{"compound": "LaRePdH9", "space_group": "P-6m2", "method": "PBEsol", "cell volume (12 atoms) [Å³]": 94.08}
{"compound": "monoclinic GeO2", "space_group": "C2", "method": "LDA", "cell volume [Å³]": 438.7, "number of formula units Z": 8, "volume per atom [Å³]": 18.28}